Within r²SCAN, LaAu2ZnGa [F222] is found to have a unit cell volume (Z = 4) of 420.2 Å³ and a volume per atom of 21.01 Å³. Within GGA-PBEsol, KNaMg2Bi2 [No. 99] is found to have a unit cell volume of 186.0 Å³, a number of atoms in the cell of 6 and a volume per atom of 31.00 Å³. Ag7CuB24O40 [P1] was studied in r²SCANh, where its unit cell volume equals 661.7 Å³ and its number of formula units Z equals 1. SrCaF4 [No. 141] was studied in GGA-PBEsol, where its unit cell volume equals 349.8 Å³ and its number of atoms in the cell equals 24.